| Crystal | Space group | Method | Absorption threshold for vertical transitions at α = 1 μm⁻¹ [eV] | Calculated absorption onset energy minus bandgap [eV] | Absorption threshold for vertical transitions at α = 10 μm⁻¹ [eV] | Coefficient of direct absorption for 589 nm light [per μm] | Ideal PCE at 0.5 μm absorber thickness (direct transitions only) [%] |
|---|---|---|---|---|---|---|---|
| CsNa2SbO4 | I-42m | r²SCAN shifted to the HSE06 gap | 4.44 | 0.18 | 5.03 | 0.00 | 0.0 |
| C26H16F8P2 | P-1 | r²SCAN+rVV10 shifted to the HSE06 gap | 4.14 | 0.09 | 4.32 | 0.00 | 0.0 |
| BaAc2BeS5 | I4/mcm | r²SCAN shifted to the HSE06 gap | 3.47 | 0.33 | 4.12 | 0.00 | 1.5 |
| magnesium selenide | R-3m | r²SCAN+rVV10 shifted to the HSE06 gap | 3.54 | 0.20 | 4.62 | 0.00 | 1.0 |